Calculated properties

Sr2Rh3AuSn4 in P-4m2 by r²SCAN => field gradient Vzz (Sr) 1.45 ×10²¹ V/m², field gradient's asymmetry (Sr) 0.43, quadrupole coupling size (Sr) 10.7 MHz, highest NQR line (Sr) 1.76 MHz
Sc4Pd2AgGa in R-3m by r²SCAN => field gradient Vzz (Ga) -0.65 ×10²¹ V/m², field gradient's asymmetry (Ga) 0.00, quadrupole coupling size (Ga) 2.68 MHz, highest NQR line (Ga) 1.34 MHz